Within PBEsol, AuCu3-type LaBi3 is found to have a cell volume V (Z = 1) of 120.4 Å³.
cubic LaPrMgPb in F-43m, #216 was studied in r2SCAN, where its cell volume V (16 atoms) equals 493.1 Å³ and its volume per atom equals 30.82 Å³.
tetragonal GaZrSe in I4/mmm, #139 was studied in r2SCAN+rVV10, where its cell volume V equals 228.4 Å³, its number of formula units Z equals 4 and its volume per atom equals 19.03 Å³.
Within PBE, orthorhombic SrMgSn in Pnma, #62 is found to have a cell volume V (Z = 4) of 360.0 Å³.
Within r2SCAN, zinc-blende GeSi is found to have a cell volume V of 170.6 Å³ and a number of atoms in the cell of 8.
orthorhombic La2Ni2O5 in Pbam, #55 was studied in r2SCAN, where its cell volume V equals 223.4 Å³ and its number of formula units Z equals 2.
orthorhombic TiPtSi2 in Pmmm, #47 was studied in LAK, where its cell volume V (4 atoms) equals 57.35 Å³.
Within MACE-MPA-0 (machine-learned potential), tetragonal V2MoCu in P4/nmm, #129 is found to have a cell volume V (Z = 2) of 110.7 Å³.
Within r2SCAN, monoclinic LaY3Hf2Ta2N10 in Pm, #6 is found to have a cell volume V (Z = 1) of 238.3 Å³ and a volume per atom of 13.24 Å³.
Within r2SCAN, Hf5TaAg2 in P-4m2 is found to have a cell volume V (8 atoms) of 159.4 Å³ and a volume per atom of 19.93 Å³.
tetragonal FeGa2Se4 in P-42m, #111 was studied in r2SCAN, where its cell volume V (7 atoms) equals 169.7 Å³ and its volume per atom equals 24.24 Å³.
orthorhombic RuPt in Pmma, #51 was studied in PBEsol, where its cell volume V (Z = 2) equals 56.76 Å³.